DFT results

MoTe$_{2}$ (No. 11) by vdW-DF-cx -> magnetic moment 0.00 μB/atom
ordered RePtSe$_{2.5}$Te$_{1.5}$ (No. 156) by LDA -> magnetic moment 0.15 μB/atom
Na2Tl2MnO6 (C2/m) by r²SCAN -> magnetic moment 0.00 μB/atom
CuPd$_{3}$F$_{9}$ (No. 9) by r²SCAN+U -> magnetic moment 0.00 μB/atom